Compound	Symmetry	Functional	Result
BaMnRuO6	P312	r2SCAN+U	μ_0M_s 0.091 T
Mg2GaCrN4	Pmn2_1	r2SCAN	μ_0M_s 0.12 T
PdIrVS4	Imma	r2SCAN	μ_0M_s 0.16 T; spin polarization of the density of states at the Fermi level 22 %
PbGa2UBr8	P2/m	r2SCAN+U	μ_0M_s 0.053 T
NbWCr4	F-43m	r2SCAN	μ_0M_s 0.13 T; spin polarization of the density of states at the Fermi level 9 %
Co4NiPt5	P4/mmm	r2SCAN	μ_0M_s 0.97 T; spin polarization of the density of states at the Fermi level -63 %
Cu2CoTi3(PO4)6	P1	r2SCAN+U	μ_0M_s 0.13 T; spin polarization of the density of states at the Fermi level -100 %
NaCuCdF6	P-31c	r2SCAN	μ_0M_s 0.20 T
LaUCd2Sb2O2	P4mm	r2SCAN	μ_0M_s 0.19 T
K2VF5·H2O	C2/c	r2SCAN+U	μ_0M_s 0.16 T
Fe8Co2Ga	C2/m	r2SCAN	μ_0M_s 2.24 T; spin polarization of the density of states at the Fermi level -32 %
Ce4SbTe3	I4/mmm	r2SCAN+rVV10	μ_0M_s 0.21 T; spin polarization of the density of states at the Fermi level 50 %
Tl2Ag2NpS4	C2/m	r2SCAN	μ_0M_s 0.16 T
Ba5Sr3	Pmm2	r2SCAN	μ_0M_s 0.003 T
SrCuHg2F8	P-1	r2SCAN+U	μ_0M_s 0.068 T
CeReH9	P6_3/mmc	r2SCAN	μ_0M_s 0.24 T; spin polarization of the density of states at the Fermi level 10 %
Fe4Pd7Pt	P-1	r2SCAN	μ_0M_s 1.07 T; spin polarization of the density of states at the Fermi level -61 %
TiNiGe2	P4/nmm	r2SCAN	μ_0M_s 0.12 T; spin polarization of the density of states at the Fermi level 17 %
Y12Ru6In	Im-3	r2SCAN	μ_0M_s 0.045 T; spin polarization of the density of states at the Fermi level -17 %
Rb2MnS3	Cmce	r2SCAN+rVV10	μ_0M_s 0.20 T
Rb3Mn2PaO8	C2	r2SCAN+U	μ_0M_s 0.28 T
Rb2CeU2Se6	C2/m	r2SCAN+rVV10	μ_0M_s 0.18 T
W2MnFe3	P6_3/mmc	r2SCAN	μ_0M_s 0.33 T; spin polarization of the density of states at the Fermi level -21 %
CrNiRhPt	Pmmm	r2SCAN	μ_0M_s 0.32 T; spin polarization of the density of states at the Fermi level 79 %
V4MoFe3	Pmmm	r2SCAN	μ_0M_s 0.25 T; spin polarization of the density of states at the Fermi level 21 %
RbMnVI6	C2	r2SCAN+U+rVV10	μ_0M_s 0.22 T
WPt6In	P4/mmm	r2SCAN	μ_0M_s 0.062 T; spin polarization of the density of states at the Fermi level 26 %
Ba2CaBiO6	Fm-3m	r2SCAN	μ_0M_s 0.072 T; spin polarization of the density of states at the Fermi level -100 %
NbFeSn	F-43m	r2SCAN	μ_0M_s 0.21 T; spin polarization of the density of states at the Fermi level -100 %
V5MoFe4	P4/mmm	r2SCAN	μ_0M_s 0.27 T; spin polarization of the density of states at the Fermi level 10 %
Ca2EuV2O8	R-3m	r2SCAN	μ_0M_s 0.48 T
Ba8PtN2	C2/m	r2SCAN+rVV10	μ_0M_s 0.007 T; spin polarization of the density of states at the Fermi level -6 %